Compound	Symmetry	Functional	Remark	Result
elemental silicon-II	-	PBEsol	-	unit cell volume 60.05 Å³; number of atoms in the cell 4
SnGeO$_4$	Cmmm, orthorhombic	SevenNet-l3i5 (machine-learned potential)	-	cell volume 133.8 Å³; number of formula units Z 2; volume per atom 11.15 Å³
Ge5S4Te	I-4m2	r²SCAN	-	unit cell volume (20 atoms) 452.2 Å³
Ga$_2$S$_5$	C2/m, monoclinic	r2SCAN+D3(BJ)	-	conventional cell volume 298.0 Å³; number of formula units Z 2
Au$_4$Al$_3$	I4/mmm, tetragonal	r2SCAN+SOC	-	unit-cell volume 228.9 Å³; number of formula units Z 2
Ge2H2O3	Fd-3m	r2SCAN+rVV10	-	conventional cell volume 1328 Å³; number of formula units Z 16
In$_4$Bi$_3$SbS$_4$	P1, triclinic	HSE06+D3(BJ)	doubtful: it relaxed to a cell whose proportions differ from the given one's by over 8%	cell volume V 327.0 Å³; number of atoms in the cell 12
Cu$_2$GeO$_3$	Cc, monoclinic	PBEsol	-	unit cell volume (24 atoms) 293.4 Å³; volume per atom 12.22 Å³
zinc telluride	R3m, rhombohedral	Stillinger-Weber (force field)	-	unit cell volume (hexagonal axes) 1022 Å³; number of formula units Z 18
Al$_2$W$_5$	R-3m, rhombohedral	PET-OMat-S (machine-learned potential)	-	volume of the conventional unit cell (hexagonal axes) 333.3 Å³; number of formula units Z 3; volume per atom 15.87 Å³
NaTaN$_2$	I-42d, tetragonal	r²SCAN	-	unit cell volume 249.8 Å³; number of formula units Z 4
wolfram	Pm-3n, cubic	PET-OMAD-S (machine-learned potential)	-	unit cell volume (8 atoms) 127.5 Å³
monoclinic ZrO2	P21/c	SevenNet-0 (machine-learned potential)	-	unit cell volume 146.6 Å³; number of formula units Z 4; volume per atom 12.22 Å³
α-trisilicon tetranitride	-	PBEsol	-	cell volume (Z = 4) 294.6 Å³
NbWSe$_4$	Cmmm, orthorhombic	PBEsol	-	unit-cell volume (Z = 2) 260.5 Å³
V6FeSi	Pm-3	r²SCAN	-	conventional cell volume (8 atoms) 100.8 Å³